DFT results

Hf3Fe2Ir (space group P4/mmm) | r2SCAN meta-GGA | Fe-projected spin moment magnitude from a calculation with spin-orbit coupling: 1.41 Bohr magnetons | total spin magnetic moment with spin-orbit coupling: 1.21 μB per formula unit
cubic Cu6BiO8Br (space group Fm-3m, cubic) | r2SCAN meta-GGA | Cu-projected spin moment magnitude from a calculation with spin-orbit coupling: 0.57 Bohr magnetons
rhombohedral PuTl2NaI6 (space group R3, rhombohedral) | r2SCAN+U | Pu-projected spin moment magnitude from a calculation with spin-orbit coupling: 4.76 Bohr magnetons | total spin magnetic moment with spin-orbit coupling: 4.86 μB per formula unit
rhombohedral OsIn3Na3O8 (space group R-3m, rhombohedral) | r2SCAN meta-GGA | Os-projected spin moment magnitude from a calculation with spin-orbit coupling: 0.95 Bohr magnetons | total spin magnetic moment with spin-orbit coupling: 1.86 μB per formula unit
hexagonal AlRhU (space group P-62m, hexagonal) | r2SCAN meta-GGA | U-projected spin moment magnitude from a calculation with spin-orbit coupling: 1.78 Bohr magnetons
Cs2RbNpF8 (space group I-4m2) | r2SCAN+U | Np-projected spin moment magnitude from a calculation with spin-orbit coupling: 1.69 Bohr magnetons | total spin magnetic moment with spin-orbit coupling: 1.89 μB per formula unit
monoclinic Mo4YbK5O16 (space group C2/c, monoclinic) | r2SCAN meta-GGA | Yb-projected spin moment magnitude from a calculation with spin-orbit coupling: 0.87 Bohr magnetons | total spin magnetic moment with spin-orbit coupling: 0.92 μB per formula unit
orthorhombic VMnSbO6 (space group Pbcn, orthorhombic) | r2SCAN+U | Mn-projected spin moment magnitude from a calculation with spin-orbit coupling: 4.14 Bohr magnetons | V-projected spin moment magnitude from a calculation with spin-orbit coupling: 0.21 Bohr magnetons | total spin magnetic moment with spin-orbit coupling: 5.00 μB per formula unit
rhombohedral SnHfNi2O6 (space group R3, rhombohedral) | r2SCAN+U | Ni-projected spin moment magnitude from a calculation with spin-orbit coupling: 1.68 Bohr magnetons
monoclinic NbMn2Te3 (space group P21/m, monoclinic) | r2SCAN+rVV10 | Nb-projected spin moment magnitude from a calculation with spin-orbit coupling: 1.11 Bohr magnetons
triclinic Cu2KTeCl8 (space group P-1, triclinic) | r2SCAN+rVV10 | Cu-projected spin moment magnitude from a calculation with spin-orbit coupling: 0.34 Bohr magnetons
HfNiIrAl (space group F-43m) | r2SCAN meta-GGA | Ni-projected spin moment magnitude from a calculation with spin-orbit coupling: 0.67 Bohr magnetons